Computed values

TaSi (space group P2_13, no. 198) | LDA | unit-cell volume: 122.3 Å³ | number of atoms in the cell: 8 | volume per atom: 15.29 Å³
zinc-blende CdS (space group F-43m) | Stillinger-Weber (force field) | unit-cell volume: 198.7 Å³ | number of formula units Z: 4
AcCuSe2 (space group Pnma, no. 62) | r2SCAN | unit-cell volume: 407.5 Å³ | number of atoms in the cell: 16
In3As2Sb (space group I-4m2, no. 119) | LDA | unit-cell volume: 349.6 Å³ | number of formula units Z: 2 | volume per atom: 29.13 Å³
Pd8PtGe2 (space group C2/m, no. 12) | r2SCAN | unit-cell volume (Z = 2): 330.2 Å³
Th4RhSn4 (space group P-43m, no. 215) | r2SCAN | unit-cell volume: 278.4 Å³ | number of formula units Z: 1
Ca3CrMnO6 (space group R-3c) | PBE+U | unit-cell volume (hexagonal axes, 66 atoms): 801.9 Å³
Pd8Cu2In (space group C2/m) | PET-OMat-S (machine-learned potential) | unit-cell volume: 333.0 Å³ | number of atoms in the cell: 22
Ga3Al2N5 (space group R3m, no. 160) | MACE-MPA-0+D3(BJ) (machine-learned potential) | unit-cell volume (hexagonal axes): 330.5 Å³ | number of formula units Z: 3 | volume per atom: 11.02 Å³
NpMn2Ge2 (space group I4/mmm, no. 139) | PBEsol (remark: not the ground state) | unit-cell volume (10 atoms): 158.9 Å³
SrCuSi2 (space group Cmcm) | SevenNet-0 (machine-learned potential) | unit-cell volume (16 atoms): 310.8 Å³
Sc2BN3 (space group P3m1, no. 156) | PBEsol | unit-cell volume: 139.7 Å³ | number of atoms in the cell: 12 | volume per atom: 11.64 Å³